DFT results

Crystal	Symmetry	System	Functional	Remark	Result	experimental value
LaRb3Sb2O6	#164	-	DFT-HSE06	-	theoretical band gap Eg 4.02 eV	-
SnSrSe3	#62	-	r²SCAN+rVV10	-	rms vibrational amplitude of Sr in the a direction at 298 K 0.118 Å; rms displacement u_rms of Sr along [010] at T = 298 K 0.097 Å; 298 K rms displacement ⟨u_c²⟩^(1/2) of strontium atoms 0.115 Å; rms vibrational amplitude of Sn in the a direction at 298 K 0.100 Å; rms displacement u_rms of Sn along [010] at T = 298 K 0.090 Å; 298 K rms displacement ⟨u_c²⟩^(1/2) of tin atoms 0.098 Å	-
La2CaC	#164	(0001) surface	RPBE	-	RPBE adsorption energy of N -0.99 eV	-
Tl4As2O7	#164	-	DFT-r2SCAN	-	electron occupation of the 4p subshell per arsenic atom 1.2; As 4p-band center vs. VBM (occupied states) -4.89 eV; electron occupation of the 2p subshell per oxygen atom 4.9; O 2p-band center vs. VBM (occupied states) -2.62 eV	-
BiLuO4	#13	-	DFT-PBEsol	-	lowest zone-center optical phonon frequency (negative if imaginary) 39.43 1/cm	-
Rb2KScF6	P21/c	-	DFT-r2SCAN	-	vibrational free energy at 50 K 36 meV per atom; vibrational free energy at 100 K 31 meV per atom; vibrational free energy at 200 K 11 meV per atom; vibrational free energy at 298 K -20 meV per atom; vibrational free energy at 600 K -155 meV per atom; vibrational free energy at 1000 K -392 meV per atom	-
C12H18Fe3N4O18	#2	-	r²SCAN+U+rVV10	-	energy above the convex hull 109 meV per atom; density 2.24 g/cm^3	-
PbGe3Se4	#6	-	r²SCAN+rVV10	-	theoretical direct band gap with SOC 1.06 eV	-
YLa2C6	#12	-	DFT-r2SCAN	-	visible light transmittance of a 10 nm film 86 %; width of the hyperbolic region 0.00 eV; mean ε2 over 800–2500 nm (interband only, no Drude term) 4.8	-
WTiO5	#85	-	r²SCAN+U	-	shear elastic modulus 39 GPa; modulus of elasticity 85 GPa	-
Pt2TiMg3	#227	-	DFT-r2SCAN	-	theoretical band gap Eg 0.00 eV	-
Zn2YLaAs2O2	#99	holes	r²SCAN + spin-orbit coupling	The undoped crystal's own electrons and holes change the coefficient by 10 μV/K or more up to 10¹⁸ per cm³ at 900 K, and the second set's often at heavier doping and lower temperature too. Those values hang on the gap, and on giving electrons and holes the same relaxation time. r2SCAN usually makes a gap too narrow. HSE06 gives these bands a gap of 1.49 eV	maximum S²σ/τ at room temperature 14 ×10¹⁰ W/(m K² s); maximum S²σ/τ at 600 K 38 ×10¹⁰ W/(m K² s); maximum S²σ/τ at 900 K 62 ×10¹⁰ W/(m K² s)	-
ordered W0.75Mo0.25Ta2	#71	P = 8 GPa	DFT-PBEsol	-	lowest zone-center optical phonon frequency (negative if imaginary) 108.3 1/cm	-
AuSr2Si	#11	-	DFT-r2SCAN	-	free-carrier plasma energy without interband screening 2.62 eV; minimum unscreened plasma energy over polarizations 1.76 eV; ħω of the lowest plasmon 11.03 eV; −ε′/ε″ (633 nm) 0.25; solar-weighted absorptance of an optically thick sample 55 %; visible light transmittance of a 10 nm film 43 %	-
Ni9Pd2Li	#164	-	PBEsol+DMFT	-	largest lasting magnetic moment of any d shell in the paramagnetic regime 0.407 μB; maximum instantaneous local moment of a d shell 1.034 μB; m*/m_band 2.646	-
OsRuAcSi2	#119	99Ru Mössbauer spectrum	DFT-r2SCAN	-	chemical isomer shift of Ru relative to ruthenium metal -0.35 mm/s; e²qQ for Ru 0.44 mm/s; ruthenium electric field gradient (Vzz) 5.70 ×10²¹ V/m²; ηQ(Ru) 0.00	-
Au2GdSi2	#139	-	DFT-r2SCAN	-	absolute local spin moment on Gd including SOC 7.07 μB	-
Sn4AuTe2Se	#10	-	r²SCAN+rVV10	-	plasma energy 5.07 eV; rms band velocity at the Fermi level 8.93 ×10⁵ m/s; bulk resistivity × electron mean free path 18.6 ×10⁻¹⁶ Ω m²; lowest Drude plasma frequency 4.87 eV; ħω_p (max) 5.35 eV; best-axis ρλ 16.7 ×10⁻¹⁶ Ω m²	-
CaScMo2O8	I-4	-	r²SCAN+U	-	energy above the convex hull 64 meV per atom; density 4.74 g/cm^3	-
Sn3InRh4Sr2	#115	-	DFT-r2SCAN	-	electron occupation of the 4d subshell per rhodium atom 8.6; centre of gravity of the occupied Rh 4d states with respect to the Fermi energy -2.32 eV; electron occupation of the 5s subshell per indium atom 1.2; centre of gravity of the occupied In 5s states with respect to the Fermi energy -5.85 eV; electron occupation of the 5p subshell per indium atom 2.1; centre of gravity of the occupied In 5p states with respect to the Fermi energy -3.11 eV	-
Co4Ni2Ir3	C2/m	-	DFT-r2SCAN	-	total DOS at the Fermi energy calculated with SOC 1.03 per eV per atom; cohesive energy Ec including the spin-orbit interaction 5.16 eV atom⁻¹	-
AlCuS2	R-3m	on the lattice of ScCuS2	DFT-PBEsol	-	harmonic mean of the directional hole effective masses 0.823 m0	unstrained AlCuS2 (I-42d): hole mass 1.1 m_e (single crystal, heavy holes, topmost valence band V1, from exciton translation mass 1.0-1.3, exciton reflectivity analysis)
PuCe3K3O8	#166	-	r²SCAN+U	-	atomic volume 19.0 Å^3/atom	-
ordered MgSn0.5Si0.5P2	#82	-	DFT-r2SCAN	-	shear elastic modulus 33 GPa; modulus of elasticity 87 GPa	-